First-principles data

HSE06 hybrid DFT predicts that triclinic K6CaPbSc4S12 in P-1 has a net magnetic moment μ of 0.00 μ_B/atom. r2SCAN meta-GGA predicts that Li2SrHfO4 in I-42m has a net magnetic moment μ of 0.00 μ_B/atom. r2SCAN+U predicts that NaCeIn2Br6 in R3 has a net magnetic moment μ of 0.10 μ_B/atom. rVV10 predicts that SnGeMoSiO6 in R3 has a net magnetic moment μ of 0.20 μ_B/atom. r2SCAN+U gives cubic LiSr4Mo3O12 in Im-3m a net magnetic moment μ of 0.15 μ_B/atom. HSE06 hybrid DFT predicts that monoclinic CuMg4V2O10 in C2/m has a net magnetic moment μ of 0.00 μ_B/atom. r2SCAN+rVV10 predicts that orthorhombic Rb2GdScO4 in Pnnm has a net magnetic moment μ of 0.00 μ_B/atom. vdW-DF-cx gives rhombohedral Bi2Te3 in R-3m a net magnetic moment μ of 0.00 μ_B/atom. r2SCAN+U gives trigonal KCaPuCl6 in P-31c a net magnetic moment μ of 0.56 μ_B/atom. r2SCAN meta-GGA gives tetragonal CaTh4Ge5 in I4/m a net magnetic moment μ of 0.00 μ_B/atom. r2SCAN meta-GGA gives Mn4FeGe in Cmmm a net magnetic moment μ of 0.00 μ_B/atom. r2SCAN meta-GGA predicts that tetragonal Cu2NiInS4 in I-42m has a net magnetic moment μ of 0.00 μ_B/atom. r2SCAN meta-GGA predicts that tetragonal Nb4Ru5Zn in P4/mmm has a net magnetic moment μ of 0.09 μ_B/atom. r2SCAN meta-GGA predicts that rhombohedral NaCa3IrO6 in R-3c has a net magnetic moment μ of 0.00 μ_B/atom. r2SCAN meta-GGA predicts that monoclinic Li3Ca2IrO6 in C2/m has a net magnetic moment μ of 0.17 μ_B/atom. DFT (PBEsol) predicts that monoclinic MoCrC in P21/c has a net magnetic moment μ of 0.00 μ_B/atom. r2SCAN meta-GGA gives trigonal NiSi9 in P-3 a net magnetic moment μ of 0.00 μ_B/atom. HISS gives the (001) face of cubic V4SbSe8 in F-43m (5.1 Å slab) a net magnetic moment μ of 0.58 μ_B/atom. r2SCAN+U predicts that K2NaFeF6 in Fm-3m has a net magnetic moment μ of 0.00 μ_B/atom. r2SCAN meta-GGA predicts that hexagonal La4FeOS6 in P63mc has a net magnetic moment μ of 0.33 μ_B/atom. r2SCAN meta-GGA predicts that Np2Tc3Si4 in P21/c has a net magnetic moment μ of 0.77 μ_B/atom. r2SCAN meta-GGA predicts that tetragonal SrMg4Ge2 in P42/mnm has a net magnetic moment μ of 0.00 μ_B/atom. r2SCAN+U gives monoclinic Tl4WF7 in C2/m a net magnetic moment μ of 0.00 μ_B/atom. r2SCAN meta-GGA predicts that tetragonal NiRh9Pt2 in P4/mmm has a net magnetic moment μ of 0.30 μ_B/atom. r2SCAN meta-GGA predicts that rhombohedral Ba4Zn2Ga in R-3m has a net magnetic moment μ of 0.09 μ_B/atom. r2SCAN meta-GGA gives orthorhombic Sr2MoO5 in Pna21 a net magnetic moment μ of 0.00 μ_B/atom. r2SCAN+rVV10 predicts that Co2B in I4/mcm has a net magnetic moment μ of 0.88 μ_B/atom. Experimentally, Co2B (I4/mcm) has a saturation moment per atom of 0.507 μB (Al2Cu type, bulk magnetic measurements). r2SCAN meta-GGA gives NiFe2CrO6 in R3 a net magnetic moment μ of 0.00 μ_B/atom. r2SCAN meta-GGA gives monoclinic Zr2Fe2Si2C in C2/m a net magnetic moment μ of 0.00 μ_B/atom. r2SCAN meta-GGA gives Heusler Ni2ZrGa in Fm-3m a net magnetic moment μ of 0.00 μ_B/atom. r2SCAN meta-GGA gives MnFePdNi in P2/m (remark: not the ground state) a net magnetic moment μ of 2.06 μ_B/atom. r2SCAN meta-GGA predicts that triclinic SmHfZr4GeNbO16 in P1 (remark: 4f moments left out) has a net magnetic moment μ of 0.00 μ_B/atom.